Calculated properties

Nb₂O₅(100) [C2/c]/WSe₂(0001) [P6₃/mmc]; r2SCAN+rVV10 with HSE06 band edges; ΔEv (Nb₂O₅ relative to WSe₂): -3.13 eV; ΔEc (Nb₂O₅ relative to WSe₂): -0.438 eV
ZnSnAs₂(100) [I4̄2d]/TlAsS₂(001) [P2₁/c]; r2SCAN+rVV10 with HSE06 band edges; ΔEv (ZnSnAs₂ relative to TlAsS₂): 1.35 eV; ΔEc (ZnSnAs₂ relative to TlAsS₂): -0.17 eV
LaCuOSe(102) [P4/nmm]/Si₃Ge(110) [P4̄m2] [diamond structure (100)]; r2SCAN+rVV10 with HSE06 band edges; ΔEv (LaCuOSe relative to Si₃Ge): -0.78 eV; ΔEc (LaCuOSe relative to Si₃Ge): 1.02 eV
AlSb(100) [F4̄3m]/ZnTe(100) [F4̄3m], lattice match 2; r2SCAN+rVV10 with HSE06 band edges; ΔEv (AlSb relative to ZnTe): 0.07 eV
Cu₃VSe₄(110) [P4̄3m]/ZnS(110) [F4̄3m]; r2SCAN+rVV10 with HSE06 band edges; ΔEv (Cu₃VSe₄ relative to ZnS): 1.41 eV; ΔEc (Cu₃VSe₄ relative to ZnS): -0.298 eV
GdScO₃(100) [Pnma]/CuGaSe₂(110) [I4̄2d]; r2SCAN+rVV10 with HSE06 band edges (remark: 4f levels left out); ΔEv (GdScO₃ relative to CuGaSe₂): -2.65 eV; ΔEc (GdScO₃ relative to CuGaSe₂): 2.27 eV
MnF₂(100) [P4₂/mnm]/AgTaF₆(001) [P4₂/mcm]; r2SCAN+rVV10 with HSE06 band edges; ΔEv (MnF₂ relative to AgTaF₆): 1.41 eV; ΔEc (MnF₂ relative to AgTaF₆): 1.03 eV
V₂O₅(001) [P2₁/m]/RbErS₂(0001) [R3̄m]; r2SCAN+rVV10 with HSE06 band edges (remark: 4f levels left out); ΔEv (V₂O₅ relative to RbErS₂): -2.22 eV; ΔEc (V₂O₅ relative to RbErS₂): -2.55 eV
Fm-3m Ba2MgWO6(100) on Fd-3m Si(100); r2SCAN+rVV10 with HSE06 band edges; ΔEv (Ba₂MgWO₆ relative to Si): -3.04 eV; ΔEc (Ba₂MgWO₆ relative to Si): 0.137 eV
Pca21 ZrO2(100) on Cmcm MgTi2O5(110); r2SCAN+rVV10 with HSE06 band edges; ΔEv (ZrO₂ relative to MgTi₂O₅): 0.05 eV; ΔEc (ZrO₂ relative to MgTi₂O₅): 1.10 eV
WO₃(001) [P4/nmm]/BiGaO₃(001) [Pcca]; r2SCAN+rVV10 with HSE06 band edges; ΔEv (WO₃ relative to BiGaO₃): -1.34 eV; ΔEc (WO₃ relative to BiGaO₃): -2.62 eV
InPO₄(010) [Cmcm]/Ca₂SiO₄(100) [Pnma]; r2SCAN+rVV10 with HSE06 band edges; ΔEv (InPO₄ relative to Ca₂SiO₄): -1.19 eV; ΔEc (InPO₄ relative to Ca₂SiO₄): -2.59 eV
KZnF₃(100) [Pm3̄m]/RbHgF₃(100) [Pm3̄m]; r2SCAN+rVV10 with HSE06 band edges; ΔEv (KZnF₃ relative to RbHgF₃): -0.906 eV; ΔEc (KZnF₃ relative to RbHgF₃): 3.25 eV
CaF₂(111) [Fm3̄m]/BiOBr(001) [P4/nmm]; r2SCAN+rVV10 with HSE06 band edges; ΔEv (CaF₂ relative to BiOBr): -1.71 eV; ΔEc (CaF₂ relative to BiOBr): 4.99 eV
Fm-3m LiF(100) on Fm-3m LiI(100), fit 2; r2SCAN+rVV10 with HSE06 band edges; ΔEv (LiF relative to LiI): -4.24 eV; ΔEc (LiF relative to LiI): 2.65 eV
SnSe₂(0001) [P3̄m1]/MoTe₂(0001) [P6₃/mmc]; r2SCAN+rVV10 with HSE06 band edges; ΔEv (SnSe₂ relative to MoTe₂): -0.817 eV; ΔEc (SnSe₂ relative to MoTe₂): -0.757 eV